Calculations on wolframite-type MnMoO$_{4}$ (P2/c, #13) with PBE yield a site-resolved spin magnetic moment of Mn of 3.78 μ_B.